rhombohedral AgIn4S8Sn [R3m]
functional: r2SCAN meta-GGA
Ag 4d PDOS per atom integrated over occupied states: 9.8
mean energy of the filled silver 4d states measured from the Fermi level: -4.17 eV
In 5s PDOS per atom integrated over occupied states: 0.9
mean energy of the filled indium 5s states measured from the Fermi level: -7.47 eV
In 5p PDOS per atom integrated over occupied states: 1.5
Sn 5s PDOS per atom integrated over occupied states: 1.5

tetragonal BaCoGe2Ir [I-4m2]
functional: r2SCAN meta-GGA
Ba 5p PDOS per atom integrated over occupied states: 6.0
mean energy of the filled barium 5p states measured from the Fermi level: -13.75 eV
Co 3d PDOS per atom integrated over occupied states: 8.0
mean energy of the filled cobalt 3d states measured from the Fermi level: -1.56 eV
Ir 5d PDOS per atom integrated over occupied states: 8.1
mean energy of the filled iridium 5d states measured from the Fermi level: -3.26 eV

monoclinic BiO6PuSr2 [C2/m]
functional: r²SCAN+U
Bi 6s PDOS per atom integrated over occupied states: 1.8
VBM-referenced center of mass of the occupied Bi 6s partial DOS: -8.29 eV
Bi 6p PDOS per atom integrated over occupied states: 1.3
VBM-referenced center of mass of the occupied Bi 6p partial DOS: -4.17 eV
Pu 6d PDOS per atom integrated over occupied states: 1.6
VBM-referenced center of mass of the occupied Pu 6d partial DOS: -3.53 eV

orthorhombic In11Ir6La5 [Cmmm]
functional: r2SCAN meta-GGA
In 5s PDOS per atom integrated over occupied states: 1.1
mean energy of the filled indium 5s states measured from the Fermi level: -5.86 eV
In 5p PDOS per atom integrated over occupied states: 2.0
mean energy of the filled indium 5p states measured from the Fermi level: -2.97 eV

tetragonal H7Mg2Rb3 [I4/mmm]
functional: r2SCAN meta-GGA
Rb 4p PDOS per atom integrated over occupied states: 6.0
VBM-referenced center of mass of the occupied Rb 4p partial DOS: -10.09 eV
H 1s PDOS per atom integrated over occupied states: 1.7
VBM-referenced center of mass of the occupied H 1s partial DOS: -1.37 eV

orthorhombic PdS3Y4 [Cmmm]
functional: r2SCAN meta-GGA
Y 4d PDOS per atom integrated over occupied states: 2.1
Pd 4d PDOS per atom integrated over occupied states: 9.3
mean energy of the filled palladium 4d states measured from the Fermi level: -3.62 eV
S 3p PDOS per atom integrated over occupied states: 4.7
mean energy of the filled sulfur 3p states measured from the Fermi level: -5.20 eV

hexagonal AlC2Mo2Sc [P63/mmc]
functional: r2SCAN meta-GGA
Sc 3d PDOS per atom integrated over occupied states: 1.9
Mo 4d PDOS per atom integrated over occupied states: 5.1
mean energy of the filled molybdenum 4d states measured from the Fermi level: -3.27 eV
Al 3p PDOS per atom integrated over occupied states: 2.1
mean energy of the filled aluminum 3p states measured from the Fermi level: -3.57 eV
C 2p PDOS per atom integrated over occupied states: 3.2

K3ReClF6 [P4/mbm]
functional: r2SCAN meta-GGA
K 3p PDOS per atom integrated over occupied states: 6.0
VBM-referenced center of mass of the occupied K 3p partial DOS: -12.82 eV
Re 5d PDOS per atom integrated over occupied states: 4.4
VBM-referenced center of mass of the occupied Re 5d partial DOS: -3.45 eV
Cl 3p PDOS per atom integrated over occupied states: 5.8
VBM-referenced center of mass of the occupied Cl 3p partial DOS: -2.35 eV

monoclinic Co3Ir5 [C2/c]
functional: r2SCAN meta-GGA
Co 3d PDOS per atom integrated over occupied states: 7.6
mean energy of the filled cobalt 3d states measured from the Fermi level: -2.80 eV
Ir 5d PDOS per atom integrated over occupied states: 7.9
mean energy of the filled iridium 5d states measured from the Fermi level: -3.85 eV

triclinic C8H6N2O2 [P-1]
functional: r²SCAN+rVV10
C 2p PDOS per atom integrated over occupied states: 2.5
VBM-referenced center of mass of the occupied C 2p partial DOS: -5.32 eV
H 1s PDOS per atom integrated over occupied states: 0.6
VBM-referenced center of mass of the occupied H 1s partial DOS: -6.90 eV
O 2p PDOS per atom integrated over occupied states: 4.4
VBM-referenced center of mass of the occupied O 2p partial DOS: -4.31 eV

BaCuSi2P3 [P21/m]
functional: r2SCAN meta-GGA
Ba 5p PDOS per atom integrated over occupied states: 6.0
VBM-referenced center of mass of the occupied Ba 5p partial DOS: -13.71 eV
Cu 3d PDOS per atom integrated over occupied states: 9.8
VBM-referenced center of mass of the occupied Cu 3d partial DOS: -2.67 eV
Si 3p PDOS per atom integrated over occupied states: 2.5
P 3p PDOS per atom integrated over occupied states: 4.1

trigonal CdF6LiSb [P312]
functional: r2SCAN meta-GGA
Cd 4d PDOS per atom integrated over occupied states: 9.9
VBM-referenced center of mass of the occupied Cd 4d partial DOS: -6.79 eV
Sb 5s PDOS per atom integrated over occupied states: 1.8
VBM-referenced center of mass of the occupied Sb 5s partial DOS: -5.66 eV
Sb 5p PDOS per atom integrated over occupied states: 1.0
VBM-referenced center of mass of the occupied Sb 5p partial DOS: -5.28 eV

orthorhombic Co6Ga6Y [Immm]
functional: r2SCAN meta-GGA
Ga 4p PDOS per atom integrated over occupied states: 2.4
mean energy of the filled gallium 4p states measured from the Fermi level: -3.84 eV

BaGeMoO5 [C2/c]
functional: r²SCAN+U
Mo 4d PDOS per atom integrated over occupied states: 3.8
VBM-referenced center of mass of the occupied Mo 4d partial DOS: -4.11 eV
O 2p PDOS per atom integrated over occupied states: 5.1
VBM-referenced center of mass of the occupied O 2p partial DOS: -4.08 eV

trigonal CoFe [P-3m1]
functional: r2SCAN meta-GGA
Fe 3d PDOS per atom integrated over occupied states: 6.7
mean energy of the filled iron 3d states measured from the Fermi level: -3.19 eV
Co 3d PDOS per atom integrated over occupied states: 7.8
mean energy of the filled cobalt 3d states measured from the Fermi level: -2.98 eV

Zr2TiZn5 [I4/mmm]
functional: r2SCAN meta-GGA
Zr 4d PDOS per atom integrated over occupied states: 3.6
mean energy of the filled zirconium 4d states measured from the Fermi level: -1.77 eV
Ti 3d PDOS per atom integrated over occupied states: 3.4
mean energy of the filled titanium 3d states measured from the Fermi level: -1.75 eV
Zn 3d PDOS per atom integrated over occupied states: 9.9
mean energy of the filled zinc 3d states measured from the Fermi level: -7.62 eV

BaMgRuGa2 [P4/mmm]
functional: r2SCAN meta-GGA
Ba 5p PDOS per atom integrated over occupied states: 5.9
mean energy of the filled barium 5p states measured from the Fermi level: -14.16 eV
Ru 4d PDOS per atom integrated over occupied states: 7.7
mean energy of the filled ruthenium 4d states measured from the Fermi level: -2.34 eV
Ga 4s PDOS per atom integrated over occupied states: 1.4
mean energy of the filled gallium 4s states measured from the Fermi level: -6.15 eV

tetragonal CoNbO6Ta [P42nm]
functional: r²SCAN+U
O 2p PDOS per atom integrated over occupied states: 4.9
VBM-referenced center of mass of the occupied O 2p partial DOS: -3.00 eV

LaPdSn3 [Cmmm]
functional: r2SCAN meta-GGA
Sn 5s PDOS per atom integrated over occupied states: 1.4
mean energy of the filled tin 5s states measured from the Fermi level: -7.69 eV
Sn 5p PDOS per atom integrated over occupied states: 2.6
mean energy of the filled tin 5p states measured from the Fermi level: -2.96 eV

monoclinic Au4CuGe [C2/m]
functional: r2SCAN meta-GGA
Cu 3d PDOS per atom integrated over occupied states: 9.8
mean energy of the filled copper 3d states measured from the Fermi level: -2.22 eV
Au 5d PDOS per atom integrated over occupied states: 9.7
mean energy of the filled gold 5d states measured from the Fermi level: -4.60 eV
Ge 4s PDOS per atom integrated over occupied states: 1.7
mean energy of the filled germanium 4s states measured from the Fermi level: -8.42 eV

hexagonal AlSc5Sn3 [P63/mcm]
functional: r2SCAN meta-GGA
Sc 3d PDOS per atom integrated over occupied states: 1.9
mean energy of the filled scandium 3d states measured from the Fermi level: -1.55 eV
Al 3p PDOS per atom integrated over occupied states: 2.2
mean energy of the filled aluminum 3p states measured from the Fermi level: -2.62 eV
Sn 5s PDOS per atom integrated over occupied states: 1.4
mean energy of the filled tin 5s states measured from the Fermi level: -7.68 eV

orthorhombic AlInRb2Se4 [Fddd]
functional: r²SCAN+rVV10
Rb 4p PDOS per atom integrated over occupied states: 6.0
VBM-referenced center of mass of the occupied Rb 4p partial DOS: -10.78 eV
In 5s PDOS per atom integrated over occupied states: 1.0
VBM-referenced center of mass of the occupied In 5s partial DOS: -5.86 eV
In 5p PDOS per atom integrated over occupied states: 1.7
Al 3p PDOS per atom integrated over occupied states: 1.7

monoclinic CdSe3Zn2 [Cc]
functional: r²SCAN+rVV10
Cd 4d PDOS per atom integrated over occupied states: 10
VBM-referenced center of mass of the occupied Cd 4d partial DOS: -7.97 eV
Zn 3d PDOS per atom integrated over occupied states: 10
VBM-referenced center of mass of the occupied Zn 3d partial DOS: -6.36 eV
Se 4p PDOS per atom integrated over occupied states: 5.2
VBM-referenced center of mass of the occupied Se 4p partial DOS: -2.36 eV

orthorhombic AsY2 [Cmcm]
functional: r²SCAN+rVV10
Y 4d PDOS per atom integrated over occupied states: 2.1
mean energy of the filled yttrium 4d states measured from the Fermi level: -1.87 eV
As 4s PDOS per atom integrated over occupied states: 1.5
mean energy of the filled arsenic 4s states measured from the Fermi level: -11.27 eV
As 4p PDOS per atom integrated over occupied states: 3.9
mean energy of the filled arsenic 4p states measured from the Fermi level: -3.34 eV